Task: estimate the MACE-MPA-0+D3(BJ) (machine-learned potential) result for BiSbTe3 (P3m1, no. 156).
Answer: conventional cell volume (15 atoms) 490.5 Å³

Q: What does DFT-r2SCAN give for WNi2Cu (P4/mmm)?
A: The conventional cell volume is 48.22 Å³, the number of formula units Z is 1 and the volume per atom is 12.05 Å³.

Q: What does DFT-PBEsol give for Mg3ZnTe4 (Pm-3m)?
A: The conventional cell volume is 201.6 Å³ and the number of formula units Z is 1.

Task: estimate the r²SCAN+D3(BJ)-ATM result for NaReCl6 (R-3, no. 148).
Answer: conventional cell volume (hexagonal axes, Z = 3) 623.8 Å³

Task: estimate the SevenNet-0 (machine-learned potential) result for Pd2Si (Fm-3m, no. 225).
Answer: conventional cell volume (12 atoms) 189.5 Å³

Q: What does PBE+D3(BJ) give for W3MoS7Se (P3m1)?
A: The conventional cell volume (12 atoms) is 211.7 Å³ and the volume per atom is 17.64 Å³.

Task: estimate the HSE06+D3(BJ) result for Tl2Ga2Se3Te (R3m, no. 160).
Answer: conventional cell volume (hexagonal axes, 24 atoms) 661.1 Å³

Q: What does MACE-MPA-0 (machine-learned potential) give for SrAgO2 (C2/m, no. 12)?
A: The conventional cell volume is 257.6 Å³ and the number of atoms in the cell is 16.

Task: estimate the DFT (LDA) result for NiBr2 (R-3m, no. 166).
Answer: conventional cell volume (hexagonal axes, 9 atoms) 191.6 Å³ and volume per atom 21.29 Å³

Q: What does DFT-r2SCAN give for LaPtAs (P63/mmc, no. 194)?
A: The conventional cell volume is 135.4 Å³ and the number of formula units Z is 2.

Task: estimate the DFT-PBEsol result for TiSi2-type TiGe2.
Answer: conventional cell volume (Z = 8) 371.7 Å³ and volume per atom 15.49 Å³

Task: estimate the HSE06+D3 result for C20H16Br2 (P-1, no. 2).
Answer: conventional cell volume (Z = 1) 404.8 Å³

Q: What does MACE-MPA-0 (a learned potential that was trained on PBE), at its own relaxed structure and not DFT's give for rock-salt ThN?
A: The conventional cell volume is 139.5 Å³ and the number of atoms in the cell is 8.

Q: What does DFT-r2SCAN give for GeC3O8 (C2, no. 5)?
A: The conventional cell volume (Z = 2) is 212.6 Å³.

Task: estimate the r²SCAN+rVV10 result for TaNbAsP (Cm).
Answer: conventional cell volume (16 atoms) 264.6 Å³

Q: What does MACE-MPA-0+D3(BJ) (machine-learned potential) give for GaAlNP (P3m1, no. 156)?
A: The conventional cell volume is 61.19 Å³, the number of formula units Z is 1 and the volume per atom is 15.30 Å³.